{"compound": "Sr2Ti7O16", "space_group": "R-3, no. 148", "method": "r2SCAN + spin-orbit coupling", "r2SCAN Eg w/ SOC [eV]": 2.97}
{"compound": "Cs2CdZrS4", "space_group": "Fddd, no. 70", "method": "r2SCAN + spin-orbit coupling", "r2SCAN Eg w/ SOC [eV]": 3.44}
{"compound": "C3H10CdCl2O2S", "space_group": "Pna2_1, no. 33", "method": "r2SCAN + spin-orbit coupling", "r2SCAN Eg w/ SOC [eV]": 4.74}
{"compound": "Li2PbTeO6", "space_group": "Pnn2, no. 34", "method": "r2SCAN + spin-orbit coupling", "r2SCAN Eg w/ SOC [eV]": 2.05}
{"compound": "Ca2InCl5", "space_group": "Cmcm, no. 63", "method": "r2SCAN + spin-orbit coupling", "r2SCAN Eg w/ SOC [eV]": 3.86}
{"compound": "PtP2O7", "space_group": "P-1, no. 2", "method": "r2SCAN + spin-orbit coupling", "r2SCAN Eg w/ SOC [eV]": 2.02}
{"compound": "BaPb3O4", "space_group": "P-62c", "method": "r2SCAN + spin-orbit coupling", "r2SCAN Eg w/ SOC [eV]": 2.39}
{"compound": "TlNi2S3", "space_group": "P-3m1", "method": "r2SCAN + spin-orbit coupling", "r2SCAN Eg w/ SOC [eV]": 0.44}